With DFT-r2SCAN, we obtain for Y2Rh3Zn intermetallic [P63/mmc, #194] an E_above_hull of 21 meV per atom, an atomization energy per atom of 5.09 eV/atom, a total density of states (TDOS) at E_F of 0.79 per eV per atom, a bare Sommerfeld coefficient of 11.16 mJ/(mol K²) and a density ρ of 8.65 g/cc.
With DFT-r2SCAN, we obtain for SrIr2Al9 [I41/amd] an E_above_hull of 24 meV per atom, an atomization energy per atom of 4.60 eV/atom, a total density of states (TDOS) at E_F of 0.46 per eV per atom, a bare Sommerfeld coefficient of 13.0 mJ/(mol K²), a density ρ of 5.87 g/cc and an E_form (SOC) of -0.565 eV/atom.
Calculations on yttrium copper phosphide (YCu2P2) [P-3m1, #164] with DFT-r2SCAN yield an E_above_hull of 0.0 meV per atom, an atomization energy per atom of 4.57 eV/atom, a total density of states (TDOS) at E_F of 0.46 per eV per atom, a bare Sommerfeld coefficient of 5.45 mJ/(mol K²) and a density ρ of 5.49 g/cc.
Calculations on NdRhZn intermetallic [Pnma, #62] with DFT-r2SCAN yield an E_above_hull of 0.0 meV per atom, a total density of states (TDOS) at E_F of 0.47 per eV per atom, a bare Sommerfeld coefficient of 3.33 mJ/(mol K²) and a density ρ of 8.71 g/cc.